Sn$_{2}$GeSiO$_{8}$ (space group Pmmm)
functional: PBE
remark: doubtful: the cell and its end members may not have kept one structure
alloy formation enthalpy from the Pmmm parent compounds Ge$_{3}$SiO$_{8}$ and Sn$_{3}$SiO$_{8}$: -3.121 meV/atom